Simulation summary

formula & symmetry & method & volume [Å³/atom] \\
\hline
Cs2NaLuI6 & Fm-3m & r2SCAN+rVV10 & 43 \\